DFT results

Cr$_{2}$NiPd$_{8}$ (#12) by r²SCAN => unit-cell volume (Z = 2) 318.6 Å³
Pt2Fe5Pd (I4/mmm) by PET-OMat-S (machine-learned potential) => unit-cell volume 215.4 Å³, number of formula units Z 2, volume per atom 13.46 Å³